MoRhIr6 (P-6m2, #187) was studied in DFT (r2SCAN), where its plasma frequency equals 5.87 eV, its √⟨v_F²⟩ equals 4.35 ×10⁵ m/s, its resistivity–mean free path product (ρλ) equals 6.88 ×10⁻¹⁶ Ω m², its ωp,min equals 5.43 eV, its plasma frequency along the direction where it is highest equals 6.66 eV and its resistivity × MFP along the best axis equals 5.24 ×10⁻¹⁶ Ω m². Within DFT (r2SCAN), Ca2LuSe3 (P-3m1, #164) is found to have a plasma frequency of 3.43 eV, a √⟨v_F²⟩ of 7.00 ×10⁵ m/s, a resistivity–mean free path product (ρλ) of 29.8 ×10⁻¹⁶ Ω m², an ωp,min of 1.79 eV, a plasma frequency along the direction where it is highest of 4.00 eV and a resistivity × MFP along the best axis of 21.9 ×10⁻¹⁶ Ω m². LaZn10Al2 (Fmmm, #69) was studied in DFT (r2SCAN), where its plasma frequency equals 4.97 eV, its √⟨v_F²⟩ equals 7.86 ×10⁵ m/s, its resistivity–mean free path product (ρλ) equals 17.1 ×10⁻¹⁶ Ω m², its ωp,min equals 4.48 eV, its plasma frequency along the direction where it is highest equals 5.78 eV and its resistivity × MFP along the best axis equals 14.0 ×10⁻¹⁶ Ω m². MgZnSn2 (P4/mmm) was studied in DFT (r2SCAN), where its plasma frequency equals 9.76 eV, its √⟨v_F²⟩ equals 14.3 ×10⁵ m/s, its resistivity–mean free path product (ρλ) equals 7.61 ×10⁻¹⁶ Ω m², its ωp,min equals 8.82 eV, its plasma frequency along the direction where it is highest equals 10.19 eV and its resistivity × MFP along the best axis equals 7.15 ×10⁻¹⁶ Ω m². CaEu2AsCl3 (P4/mmm, #123) was studied in r2SCAN+rVV10, where its plasma frequency equals 0.44 eV, its √⟨v_F²⟩ equals 2.05 ×10⁵ m/s, its resistivity–mean free path product (ρλ) equals 647 ×10⁻¹⁶ Ω m², its ωp,min equals 0.19 eV, its plasma frequency along the direction where it is highest equals 0.52 eV and its resistivity × MFP along the best axis equals 485 ×10⁻¹⁶ Ω m². Ag5Al2 (P-1, #2) was studied in DFT (r2SCAN), where its plasma frequency equals 7.44 eV, its √⟨v_F²⟩ equals 11.8 ×10⁵ m/s, its resistivity–mean free path product (ρλ) equals 10.9 ×10⁻¹⁶ Ω m², its ωp,min equals 7.27 eV, its plasma frequency along the direction where it is highest equals 7.71 eV and its resistivity × MFP along the best axis equals 10.2 ×10⁻¹⁶ Ω m². SrCaCuSi3 (Fmmm, #69) was studied in DFT (r2SCAN), where its plasma frequency equals 1.97 eV, its √⟨v_F²⟩ equals 4.92 ×10⁵ m/s, its resistivity–mean free path product (ρλ) equals 64.5 ×10⁻¹⁶ Ω m², its ωp,min equals 1.46 eV, its plasma frequency along the direction where it is highest equals 2.27 eV and its resistivity × MFP along the best axis equals 47.8 ×10⁻¹⁶ Ω m². Nb3Mo13 (Pm-3m) was studied in DFT (r2SCAN), where its plasma frequency equals 6.79 eV, its √⟨v_F²⟩ equals 7.75 ×10⁵ m/s and its resistivity–mean free path product (ρλ) equals 9.04 ×10⁻¹⁶ Ω m². Within DFT (r2SCAN), La4CuAg (P4/mmm, #123) is found to have a plasma frequency of 3.74 eV, a √⟨v_F²⟩ of 4.01 ×10⁵ m/s, a resistivity–mean free path product (ρλ) of 15.7 ×10⁻¹⁶ Ω m², an ωp,min of 2.90 eV, a plasma frequency along the direction where it is highest of 4.09 eV and a resistivity × MFP along the best axis of 12.5 ×10⁻¹⁶ Ω m². Within r2SCAN+rVV10, La3ZnN (Pm-3m) is found to have a plasma frequency of 4.43 eV, a √⟨v_F²⟩ of 4.99 ×10⁵ m/s and a resistivity–mean free path product (ρλ) of 13.0 ×10⁻¹⁶ Ω m². Within DFT (r2SCAN), CaGa2 (P63/mmc) is found to have a plasma frequency of 1.94 eV, a √⟨v_F²⟩ of 5.83 ×10⁵ m/s, a resistivity–mean free path product (ρλ) of 81.3 ×10⁻¹⁶ Ω m², an ωp,min of 1.47 eV, a plasma frequency along the direction where it is highest of 2.13 eV and a resistivity × MFP along the best axis of 68.3 ×10⁻¹⁶ Ω m². Within DFT (r2SCAN), Ta4SiB (P4/mcc, #124) is found to have a plasma frequency of 3.79 eV, a √⟨v_F²⟩ of 4.90 ×10⁵ m/s, a resistivity–mean free path product (ρλ) of 17.3 ×10⁻¹⁶ Ω m², an ωp,min of 2.99 eV, a plasma frequency along the direction where it is highest of 5.02 eV and a resistivity × MFP along the best axis of 10.2 ×10⁻¹⁶ Ω m². Within DFT (r2SCAN), Rb3Pb4F12 (Im-3, #204) is found to have a plasma frequency of 1.92 eV, a √⟨v_F²⟩ of 4.34 ×10⁵ m/s and a resistivity–mean free path product (ρλ) of 61.7 ×10⁻¹⁶ Ω m². Pb2MgFeO6 (R3, #146) was studied in r2SCAN+U, where its plasma frequency equals 0.44 eV, its √⟨v_F²⟩ equals 1.61 ×10⁵ m/s, its resistivity–mean free path product (ρλ) equals 670 ×10⁻¹⁶ Ω m², its ωp,min equals 0.36 eV, its plasma frequency along the direction where it is highest equals 0.56 eV and its resistivity × MFP along the best axis equals 495 ×10⁻¹⁶ Ω m². PtZn2Ga (P63/mmc, #194) was studied in DFT (r2SCAN), where its plasma frequency equals 6.03 eV, its √⟨v_F²⟩ equals 10.3 ×10⁵ m/s, its resistivity–mean free path product (ρλ) equals 14.5 ×10⁻¹⁶ Ω m², its ωp,min equals 4.11 eV, its plasma frequency along the direction where it is highest equals 6.79 eV and its resistivity × MFP along the best axis equals 11.8 ×10⁻¹⁶ Ω m². SrRuIrB2 (I-4m2, #119) was studied in DFT (r2SCAN), where its plasma frequency equals 3.70 eV, its √⟨v_F²⟩ equals 5.34 ×10⁵ m/s, its resistivity–mean free path product (ρλ) equals 19.5 ×10⁻¹⁶ Ω m², its ωp,min equals 1.99 eV, its plasma frequency along the direction where it is highest equals 4.31 eV and its resistivity × MFP along the best axis equals 14.5 ×10⁻¹⁶ Ω m². MnRh2Pt (P4/mmm, #123) was studied in DFT (r2SCAN), where its plasma frequency equals 4.83 eV, its √⟨v_F²⟩ equals 4.32 ×10⁵ m/s, its resistivity–mean free path product (ρλ) equals 9.99 ×10⁻¹⁶ Ω m², its ωp,min equals 4.76 eV, its plasma frequency along the direction where it is highest equals 4.97 eV and its resistivity × MFP along the best axis equals 9.84 ×10⁻¹⁶ Ω m². Within DFT (r2SCAN), MgCo6As3P (P-6m2, #187) is found to have a plasma frequency of 1.54 eV, a √⟨v_F²⟩ of 1.98 ×10⁵ m/s, a resistivity–mean free path product (ρλ) of 44.5 ×10⁻¹⁶ Ω m², an ωp,min of 0.91 eV, a plasma frequency along the direction where it is highest of 2.33 eV and a resistivity × MFP along the best axis of 20.9 ×10⁻¹⁶ Ω m². LaCo2SnN (Cmcm, #63) was studied in DFT (r2SCAN), where its plasma frequency equals 2.38 eV, its √⟨v_F²⟩ equals 3.05 ×10⁵ m/s, its resistivity–mean free path product (ρλ) equals 28.2 ×10⁻¹⁶ Ω m², its ωp,min equals 1.94 eV, its plasma frequency along the direction where it is highest equals 2.81 eV and its resistivity × MFP along the best axis equals 21.2 ×10⁻¹⁶ Ω m². Within r2SCAN+rVV10, Y6PdTe5 (C2/m) is found to have a plasma frequency of 1.55 eV, a √⟨v_F²⟩ of 2.88 ×10⁵ m/s, a resistivity–mean free path product (ρλ) of 63.4 ×10⁻¹⁶ Ω m², an ωp,min of 1.43 eV, a plasma frequency along the direction where it is highest of 1.74 eV and a resistivity × MFP along the best axis of 49.2 ×10⁻¹⁶ Ω m². Sr2Pd3Zn4Al (P-4m2, #115) was studied in DFT (r2SCAN), where its plasma frequency equals 4.94 eV, its √⟨v_F²⟩ equals 6.71 ×10⁵ m/s, its resistivity–mean free path product (ρλ) equals 14.3 ×10⁻¹⁶ Ω m², its ωp,min equals 4.12 eV, its plasma frequency along the direction where it is highest equals 5.30 eV and its resistivity × MFP along the best axis equals 12.3 ×10⁻¹⁶ Ω m². Within DFT (r2SCAN), La2NiRh4Sb3 (P-4m2, #115) is found to have a plasma frequency of 2.52 eV, a √⟨v_F²⟩ of 2.83 ×10⁵ m/s, a resistivity–mean free path product (ρλ) of 24.8 ×10⁻¹⁶ Ω m², an ωp,min of 1.73 eV, a plasma frequency along the direction where it is highest of 2.84 eV and a resistivity × MFP along the best axis of 20.1 ×10⁻¹⁶ Ω m². V3PtC (Imma, #74) was studied in DFT (r2SCAN), where its plasma frequency equals 2.24 eV, its √⟨v_F²⟩ equals 2.59 ×10⁵ m/s, its resistivity–mean free path product (ρλ) equals 27.0 ×10⁻¹⁶ Ω m², its ωp,min equals 2.23 eV, its plasma frequency along the direction where it is highest equals 2.26 eV and its resistivity × MFP along the best axis equals 26.3 ×10⁻¹⁶ Ω m². Within DFT (r2SCAN), IrPt2Ga8 (C2/m, #12) is found to have a plasma frequency of 4.55 eV, a √⟨v_F²⟩ of 7.19 ×10⁵ m/s, a resistivity–mean free path product (ρλ) of 18.2 ×10⁻¹⁶ Ω m², an ωp,min of 3.92 eV, a plasma frequency along the direction where it is highest of 5.37 eV and a resistivity × MFP along the best axis of 14.1 ×10⁻¹⁶ Ω m². Ta3W2Mo3 (Immm, #71) was studied in DFT (r2SCAN), where its plasma frequency equals 6.57 eV, its √⟨v_F²⟩ equals 7.87 ×10⁵ m/s, its resistivity–mean free path product (ρλ) equals 9.48 ×10⁻¹⁶ Ω m², its ωp,min equals 5.28 eV, its plasma frequency along the direction where it is highest equals 7.14 eV and its resistivity × MFP along the best axis equals 8.15 ×10⁻¹⁶ Ω m². Ag3Ga4 (C2/m) was studied in DFT (r2SCAN), where its plasma frequency equals 6.03 eV, its √⟨v_F²⟩ equals 9.23 ×10⁵ m/s, its resistivity–mean free path product (ρλ) equals 13.3 ×10⁻¹⁶ Ω m², its ωp,min equals 5.65 eV, its plasma frequency along the direction where it is highest equals 6.42 eV and its resistivity × MFP along the best axis equals 12.2 ×10⁻¹⁶ Ω m². Within DFT (r2SCAN), CaZn3Ga2 (Immm, #71) is found to have a plasma frequency of 4.43 eV, a √⟨v_F²⟩ of 7.79 ×10⁵ m/s, a resistivity–mean free path product (ρλ) of 20.4 ×10⁻¹⁶ Ω m², an ωp,min of 3.99 eV, a plasma frequency along the direction where it is highest of 5.12 eV and a resistivity × MFP along the best axis of 15.1 ×10⁻¹⁶ Ω m². Within DFT (r2SCAN), Ta2CoB2 (P4/mbm, #127) is found to have a plasma frequency of 2.83 eV, a √⟨v_F²⟩ of 3.28 ×10⁵ m/s, a resistivity–mean free path product (ρλ) of 21.6 ×10⁻¹⁶ Ω m², an ωp,min of 2.69 eV, a plasma frequency along the direction where it is highest of 3.10 eV and a resistivity × MFP along the best axis of 18.3 ×10⁻¹⁶ Ω m². Within DFT (r2SCAN), Sr8Mg2Ag (C2/m, #12) is found to have a plasma frequency of 2.29 eV, a √⟨v_F²⟩ of 2.81 ×10⁵ m/s, a resistivity–mean free path product (ρλ) of 29.1 ×10⁻¹⁶ Ω m², an ωp,min of 2.26 eV, a plasma frequency along the direction where it is highest of 2.32 eV and a resistivity × MFP along the best axis of 28.0 ×10⁻¹⁶ Ω m². V4Rh2Pt3 (C2/m, #12) was studied in DFT (r2SCAN), where its plasma frequency equals 2.46 eV, its √⟨v_F²⟩ equals 2.11 ×10⁵ m/s, its resistivity–mean free path product (ρλ) equals 18.4 ×10⁻¹⁶ Ω m², its ωp,min equals 1.83 eV, its plasma frequency along the direction where it is highest equals 3.03 eV and its resistivity × MFP along the best axis equals 12.5 ×10⁻¹⁶ Ω m². Within DFT (r2SCAN), Y8RhZn2 (C2/m, #12) is found to have a plasma frequency of 1.98 eV, a √⟨v_F²⟩ of 2.65 ×10⁵ m/s, a resistivity–mean free path product (ρλ) of 35.1 ×10⁻¹⁶ Ω m², an ωp,min of 1.76 eV, a plasma frequency along the direction where it is highest of 2.25 eV and a resistivity × MFP along the best axis of 28.4 ×10⁻¹⁶ Ω m². La2Zn3Ga4Al (P-4m2, #115) was studied in DFT (r2SCAN), where its plasma frequency equals 3.93 eV, its √⟨v_F²⟩ equals 6.69 ×10⁵ m/s, its resistivity–mean free path product (ρλ) equals 24.2 ×10⁻¹⁶ Ω m², its ωp,min equals 2.37 eV, its plasma frequency along the direction where it is highest equals 4.51 eV and its resistivity × MFP along the best axis equals 19.5 ×10⁻¹⁶ Ω m².